Q: What does BEEF-vdW give for Ge₅SSe₄ (I4/mmm)?
A: The average volume per atom is 23.1 Å^3/atom.

Q: What does r²SCAN+rVV10 give for PbCl₂(100)/hexagonal CdSe(10-10), fit 4?
A: The interfacial work of separation is 0.443 J m-2, the shortest distance across the interface is 2.65 Å and the dipole potential step across the interface is 0.229 eV.

Q: What does HSE06 with spin-orbit coupling give for RbPbAt₃ (R3c)?
A: The HSE06 spin splitting at the conduction band minimum is 142 meV, the coefficient of the k-linear term in the conduction-band-edge spin splitting calculated with HSE06 is 2.34 eV Å, the proportion of Rashba-type spin texture at the CB edge calculated with HSE06 is 100 %, the uniaxial spin fraction at the CB edge (HSE06) is 50 %, the overall single-axis fraction of the CBM spin texture (HSE06) is 50 % and the HSE06 VBM valley splitting is 0.000 meV.

Q: What does DFT (r2SCAN) give for Ba₃BN₃ (P4/mmm)?
A: The E above hull is 8 meV per atom, the E_coh per atom is 4.81 eV per atom and the theoretical density is 5.23 g/cm^3.

Q: What does DFT-PBEsol give for HfO2 (P42/nmc) (at 7.5 GPa) (remark: without LO-TO splitting)?
A: The top zone-centre optical mode is 696 1/cm.
Experiment gives HfO2 (monoclinic, P21/c) at ambient pressure a highest zone-centre phonon of 774 cm⁻¹ (highest Raman-active mode, Raman spectroscopy).

Task: estimate the DFT (r2SCAN) result for Ca3IrO6 (P21/c).
Answer: vibrational contribution to the free energy at 50 K 62 meV per atom, vibrational contribution to the free energy at 100 K 60 meV per atom, vibrational contribution to the free energy at 200 K 51 meV per atom, vibrational contribution to the free energy at 298 K 33 meV per atom, vibrational contribution to the free energy at 600 K -57 meV per atom and vibrational contribution to the free energy at 1000 K -232 meV per atom

Q: What does DFT (LDA) give for La₅Sn₃O (Fmmm)?
A: The density of states within about 0.4 eV of the Fermi energy is 0.740 states/eV per atom.

Task: estimate the hybrid DFT (HSE06) result for FrGdMo2O8 (P2/c).
Answer: largest magnitude of the magnetisation integrated over one Gd-centred atomic sphere 6.88 μ_B